formula	space group	functional	result
Cs2AuCrCl6	I4/mmm	r2SCAN+U	cell volume (20 atoms) 562.8 Å³; volume per atom 28.14 Å³
ScVC2	R-3m	LDA	unit cell volume (hexagonal axes) 119.9 Å³; number of formula units Z 3
Al3ScO6	R3	GGA-PBEsol	conventional cell volume (hexagonal axes) 277.3 Å³; number of formula units Z 3; volume per atom 9.243 Å³
Zn2Hf	P-3m1	r2SCAN+SOC	unit cell volume 98.20 Å³; number of atoms in the cell 6
InCu2LuTe4	I-4	r²SCAN	cell volume (Z = 2) 500.0 Å³
Sn6CuCo3	P3m1	r²SCAN	unit cell volume (Z = 1) 188.2 Å³
Zr3Cu	Pm-3m	optB88-vdW	volume of the unit cell 79.56 Å³; number of atoms in the cell 4; volume per atom 19.89 Å³
Ag2CrO4	Pnma	AM05	conventional cell volume 383.3 Å³; number of formula units Z 4
dizinc titanate	C2/m	MACE-MPA-0 (machine-learned potential)	cell volume (Z = 2) 169.6 Å³; volume per atom 12.12 Å³
rubidium hexafluoroscandate	Fm-3m	rSCAN	cell volume 785.1 Å³; number of atoms in the cell 40
AgPt4	C2/m	r²SCAN	unit cell volume (10 atoms) 155.7 Å³; volume per atom 15.57 Å³
AgCu3Ba2O4	C2/m	GGA-PBEsol	volume of the conventional unit cell 330.5 Å³; number of atoms in the cell 20; volume per atom 16.53 Å³
ZnMg2Sc	I4/mmm	r²SCAN	cell volume V 323.2 Å³; number of formula units Z 4
MnCuO2F2	P2_1/c	PBE+U	volume of the conventional unit cell 255.8 Å³; number of atoms in the cell 24
FeBa2F6	I4/mmm	SevenNet-0 (machine-learned potential)	unit-cell volume (18 atoms) 294.7 Å³
W3Al2V	P4/mmm	rev-vdW-DF2	volume of the conventional unit cell (6 atoms) 90.19 Å³
carborundum	Pm	GGA-PBE	conventional cell volume (Z = 6) 132.7 Å³; volume per atom 11.06 Å³
LiAsF6	R-3	r2SCAN+rVV10	conventional cell volume (hexagonal axes) 263.8 Å³; number of formula units Z 3
calcium perrhenate	P-3m1	optB86b-vdW	volume of the unit cell (11 atoms) 178.9 Å³
GaAlYN3	Cc	GGA-PBEsol	unit cell volume (Z = 4) 305.3 Å³; volume per atom 12.72 Å³
Na2GeO3	Cmc21	r²SCAN	conventional cell volume 329.8 Å³; number of atoms in the cell 24
AlMoB4	P6/mmm	MACE-MPA-0 (machine-learned potential)	cell volume V 52.33 Å³; number of atoms in the cell 6
Ga4Co2Sc	R-3m	GGA-PBEsol	unit cell volume (hexagonal axes) 300.2 Å³; number of formula units Z 3; volume per atom 14.30 Å³
barium aluminum oxide	Ama2	GGA-PBEsol	unit-cell volume 411.5 Å³; number of atoms in the cell 28
CaBiTe3	C2/m	GGA-PBEsol	cell volume V 787.6 Å³; number of atoms in the cell 20
In4AuRh	P4/mmm	r2SCAN+SOC	unit cell volume 133.0 Å³; number of formula units Z 1
Ga2BaGeTe5	P-1	r²SCAN	volume of the conventional unit cell 2493 Å³; number of atoms in the cell 72
Zn3RhLa4	Pmm2	HSEsol	cell volume V (Z = 1) 206.9 Å³
ZrAl2CaO6	P4/mmm	GGA-PBEsol	cell volume (10 atoms) 96.70 Å³
RbGeIO6	P312	r²SCAN	cell volume (Z = 1) 141.2 Å³; volume per atom 15.69 Å³
ZrMgK2S4	P2/m	WC	unit cell volume 180.0 Å³; number of formula units Z 1
WVB3	Cmcm	r²SCAN	cell volume 176.8 Å³; number of atoms in the cell 20; volume per atom 8.840 Å³